1. PaBr$_{3}$ (P-1): r²SCAN+rVV10 electron effective mass m* along a direction tilted 27° from the reciprocal axis b* 2.2 mₑ, electron effective mass along an axis tilted 15 degrees from [1−1−1] 3.5 mₑ, electron effective mass along an axis tilted 23 degrees from [101] 5.2 mₑ
2. Cd$_{3}$BeS$_{4}$ (P-43m): HSE06 optical dielectric constant 5.19, RI 2.28, birefringence δ 0.000, electronic zero-frequency reflectivity R(0) 0.152, electronic contribution to the polarizability 24.6 Å³ per formula unit
3. Ti$_{3}$MoNi$_{2}$ (P4/mmm): r²SCAN formation energy -0.28 eV per atom
4. NiCu (R-3m), (0001) slab, outermost layer Cu, subsurface Ni: r²SCAN direction-averaged surface stress (tensile positive) 2.0 N/m
5. sodium gallate (R-3m): HSE06 lowest zone-centre optic mode frequency (negative when imaginary) 170.8 cm-1
6. Sr2Ir2GaGe (P4mm): MS2 mean density of states in a window of roughly ±0.2 eV centred on E$_{F}$ 0.511 states/eV per atom
7. a-O-Sn (33.3 at.% Sn, balance O), $\mathrm{H_{O}}$ defect, site average: HSE06 (remark: this method failed its lab check; a learned potential made the glass; only 2 of 6 sites gave a value) (-/+) level relative to the valence band maximum 2.87 eV, (-/+) level's depth below the conduction band minimum -0.63 eV
8. Al$_{2}$W$_{3}$N$_{6}$ (P6$_{3}$/mcm): r²SCAN atomic volume 9.7 Å³/atom
9. TiMo2 (P-3m1): r²SCAN+rVV10 bulk modulus B$_{0}$ 213 GPa
10. Bi$_{2}$InO$_{4}$F (C2/m): HSE06 atomic volume 14.1 Å³/atom
11. Ag$_{3}$As$_{2}$Se$_{4}$ (C2/c): r²SCAN average partial charge on silver by Bader partitioning 0.37 e, average partial charge on arsenic by Bader partitioning 0.35 e, average partial charge on selenium by Bader partitioning -0.46 e
12. CdHg$_{2}$ZnS$_{4}$ (Cm), uniaxially strained by -1.5% along [100]: HSE06 calculated energy band gap 1.35 eV